Bi2AgSe3Cl [No. 11]; r²SCAN+rVV10 shifted to the HSE06 gap; real part of the refractive index at 589 nm with the electric field 51° off the a axis 4.00; refractive index n along [010] at λ = 589 nm 4.74; refractive index at 589 nm at 37° to the c axis 5.30
Na2AgBi [Cmcm]; r²SCAN+rVV10 shifted to the HSE06 gap; refractive index along the a axis at 589 nm 4.01; refractive index n along [010] at λ = 589 nm 4.96; index of refraction along c at a wavelength of 589 nm 3.68